DFT results

Compound & Space group & Theory & Constant-pressure heat capacity at 300 K calculated with PBEsol [J/(mol K)] & observed \\
\hline
GdCo$_{4}$B$_{4}$ & P4$_{2}$/nmc, No. 137 & PBEsol, quasi-harmonic to first order, at constant pressure, with the electrons' part, if any & 180.9 & - \\
LaNiPH2 & P63/mmc & PBEsol, quasi-harmonic to first order, at constant pressure, with the electrons' part, if any & 79.0 & - \\
filled skutterudite LaOs4P12 & Im-3 & PBEsol, quasi-harmonic to first order, at constant pressure, with the electrons' part, if any & 367 & - \\
MnP-type WP & - & PBEsol, quasi-harmonic to first order, at constant pressure & 44.6 & - \\
Ta$_{2}$NbN$_{3}$ & P$\bar{6}$2m, No. 189 & PBEsol, quasi-harmonic to first order, at constant pressure & 111.6 & - \\
K$_{2}$O$_{2}$ & Cmce, No. 64 & PBEsol, quasi-harmonic to first order, at constant pressure & 92.0 & heat capacity = 110 J/(mol K) (298 K) \\
SmPdP & P6$_{3}$/mmc, No. 194 & PBEsol, quasi-harmonic to first order, at constant pressure, with the electrons' part, if any & 72.0 & - \\
SrGa2B2O7 & Cmcm & PBEsol, quasi-harmonic to first order, at constant pressure & 200 & - \\
Co$_{2}$Ni$_{2}$BeB$_{4}$ & Immm, No. 71 & PBEsol, quasi-harmonic to first order, at constant pressure, with the electrons' part, if any & 164.7 & - \\
Ba$_{2}$Au$_{3}$Ge$_{5}$ & Ibam, No. 72 & PBEsol, quasi-harmonic to first order, at constant pressure, with the electrons' part, if any & 253 & - \\
PrAcI$_{6}$ & P$\bar{6}$, No. 174 & PBEsol, quasi-harmonic to first order, at constant pressure & 201.6 & - \\
CaZn & Pm-3m & PBEsol, quasi-harmonic to first order, at constant pressure, with the electrons' part, if any & 50.6 & - \\